Ag2GaAlS4 (I-4)
functional: r2SCAN meta-GGA
incompressibility: 69 GPa